Calculated properties

Q: What does PBEsol+D3 give for the rubidium calcium zinc fluoride Rb2CaZnF6 [Fm-3m, no. 225]?
A: The cell volume is 615.1 Å³ and the number of formula units Z is 4.

Task: estimate the r²SCAN+rVV10 result for C18H16BrN [P-1, no. 2].
Answer: cell volume 670.3 Å³ and number of formula units Z 2

Q: What does r²SCAN+rVV10 give for tin telluride [P63/mmc, no. 194]?
A: The cell volume is 129.4 Å³ and the number of atoms in the cell is 4.

Q: What does r²SCAN+rVV10 give for Pb3O2(SO4) [Cmcm]?
A: The cell volume is 700.0 Å³ and the number of formula units Z is 4.

Task: estimate the DFT (LDA) result for the magnesium cadmium tin sulfide Mg2CdSnS4 [R3m, no. 160].
Answer: cell volume (hexagonal axes, 24 atoms) 466.2 Å³ and volume per atom 19.43 Å³

Q: What does r²SCAN+rVV10 give for Bi8Ge6O23 [P1, no. 1]?
A: The cell volume is 567.2 Å³ and the number of atoms in the cell is 37.

Task: estimate the DFT (LDA) result for Ag4IClBr2 [I-4, no. 82].
Answer: cell volume 451.7 Å³ and number of formula units Z 2

Task: estimate the DFT-r2SCAN result for Lu2Ni2Sn [Cmmm].
Answer: cell volume 189.6 Å³, number of atoms in the cell 10 and volume per atom 18.96 Å³

Task: estimate the MACE-MPA-0 (machine-learned potential) result for the zirconium tantalum carbide ZrTa4C5 [R-3m, no. 166].
Answer: cell volume (hexagonal axes) 344.5 Å³, number of atoms in the cell 30 and volume per atom 11.48 Å³

Task: estimate the DFT (LDA) result for InCuS [Cmme].
Answer: cell volume 297.7 Å³, number of formula units Z 4 and volume per atom 24.81 Å³

Q: What does DFT-PBE give for CaCu5-type YCu5 [P6/mmm]?
A: The cell volume (Z = 1) is 90.18 Å³ and the volume per atom is 15.03 Å³.

Q: What does r²SCAN+D3(BJ) give for C13H10N4O5 [C2]?
A: The cell volume (64 atoms) is 608.9 Å³ and the volume per atom is 9.514 Å³.

Q: What does SevenNet-l3i5 (machine-learned potential) give for Ti2PbSnO6 [Pmm2]?
A: The cell volume is 208.6 Å³ and the number of formula units Z is 1.

Q: What does PET-MAD-S 1.6 (machine-learned potential) give for InAl5Sb2As4 [Pm, no. 6]?
A: The cell volume (12 atoms) is 310.9 Å³ and the volume per atom is 25.91 Å³.

Q: What does r²SCAN+rVV10 give for the cesium vanadium telluride Cs3VTe4 [Pnma, no. 62]?
A: The cell volume is 1407 Å³, the number of atoms in the cell is 32 and the volume per atom is 43.98 Å³.

Q: What does DFT-r2SCAN give for GaSi3C3N [Pm, no. 6]?
A: The cell volume is 84.14 Å³, the number of formula units Z is 1 and the volume per atom is 10.52 Å³.